## C2 Hf3 S2 Ti1 [P-3m1, No. 164], (0001) biaxial strain, ε = -1.2%
DFT (r2SCAN) results
avg. in-plane stress (+ = tension): -4.780 GPa